DFT results

compound	symmetry	theory	calculated direct band gap [eV]	calculated E_gap with SO coupling [eV]
Cs2NaInP2	Ibam	hybrid DFT (HSE06)	2.11	1.99